First-principles data

HoTeF (space group R-3m) was studied in r2SCAN+rVV10, where its volume of the unit cell (hexagonal axes) equals 452.3 Å³, its number of atoms in the cell equals 18 and its volume per atom equals 25.13 Å³.
Within GGA-PBE, Ru2PtNiAl4 (space group Pm) is found to have a unit-cell volume of 116.2 Å³, a number of atoms in the cell of 8 and a volume per atom of 14.52 Å³.
KAsSe2 (space group Cc) was studied in PBE0, where its unit cell volume equals 1071 Å³ and its number of atoms in the cell equals 32.
Within PBE+D3(BJ), SnSiSSe3 (space group P3m1) is found to have a unit cell volume of 134.6 Å³ and a number of formula units Z of 1.
Within GGA-PBEsol, Hg6STe5 (space group P-4m2) is found to have a unit cell volume (12 atoms) of 397.1 Å³.
K4BeP2 (space group R-3m) was studied in GGA-PBEsol, where its cell volume V (hexagonal axes) equals 658.3 Å³ and its number of atoms in the cell equals 21.
CrFeF6 (space group R-3) was studied in GGA-PBEsol (remark: not the ground state), where its conventional cell volume (hexagonal axes, 24 atoms) equals 304.4 Å³.
Within GGA-PBEsol, PdCu2 (space group Fd-3m) is found to have a unit cell volume (24 atoms) of 298.7 Å³ and a volume per atom of 12.44 Å³.
Within GGA-PBEsol, BaSrGa2Si2 (space group P4mm) is found to have a cell volume V of 152.5 Å³ and a number of atoms in the cell of 6.
Within PET-MAD-S 1.6 (machine-learned potential), Cd2GeSe4 (space group I-4) is found to have a unit cell volume (Z = 2) of 380.1 Å³.
Sc4Se3Te3 (space group Cm) was studied in rVV10, where its unit-cell volume (20 atoms) equals 546.1 Å³ and its volume per atom equals 27.31 Å³.
Within MACE-MPA-0 (machine-learned potential), PbAl2HfO6 (space group R32) is found to have a unit-cell volume (hexagonal axes) of 325.9 Å³ and a number of atoms in the cell of 30.
Ca2SbBr (space group P-6m2) was studied in PET-OMat-S (machine-learned potential), where its conventional cell volume equals 152.9 Å³, its number of formula units Z equals 1 and its volume per atom equals 38.22 Å³.
In2ScGaO6 (space group R3) was studied in GGA-PBE, where its cell volume (hexagonal axes, 30 atoms) equals 361.8 Å³.
BaZnBiSb (space group I4/mmm) was studied in DFT-LDA, where its volume of the conventional unit cell equals 464.1 Å³ and its number of formula units Z equals 4.
YSc3O6 (space group R-3) was studied in LAK, where its cell volume V (hexagonal axes, 30 atoms) equals 405.6 Å³ and its volume per atom equals 13.52 Å³.